Simulation summary

Fe₂Ge (Pnma, #62) by DFT-r2SCAN → site-resolved magnetic moment (Ge) -0.10 Bohr magnetons
a-Ge₀.₈Sc₀.₂O₁.₉ on a GaN substrate by r²SCAN with hybrid band edges (remark: a learned potential made the glass) → valence-band offset ΔE_v (barrier for holes from GaN into Ge₀.₈Sc₀.₂O₁.₉) 2.045 eV
La(SH)₂Br (P2₁/m, #11) by DFT-r2SCAN → energy above hull (E_hull) 0.0 meV per atom, E_coh 3.97 eV/atom, ρ_calc 3.81 g/cc
Ca₅MnP₄ (Cm, #8) by DFT-HSE06 → computed E_g (direct) 2.01 eV
Cd₂OTe (I4̄2d, #122) by DFT-HSE06 → computed lowest direct band-gap energy E_dir 0.616 eV
P6/mmm BaAg5(0001) on Pnma SrCO3(001) by r²SCAN+rVV10 → shortest interatomic distance across the interface 2.65 Å, interface dipole 1.96 eV
Y₆AsSb₅ (C2/m, #12), neutral yttrium antisite on the antimony site (Y_Sb) (site 2 of 3), supercell of 36 atoms by r²SCAN+SOC → density of states N(E) averaged over approximately E_F ± 0.4 eV 0.319 states/eV per atom
Pd2HfGa (Pmmn) by DFT-r2SCAN → Pd 4d orbital occupancy per atom 9.2, centroid of the occupied Pd 4d PDOS (E_F = 0) -3.85 eV, Hf 5d orbital occupancy per atom 2.9, centroid of the occupied Hf 5d PDOS (E_F = 0) -3.10 eV, Ga 4s orbital occupancy per atom 1.1, centroid of the occupied Ga 4s PDOS (E_F = 0) -7.15 eV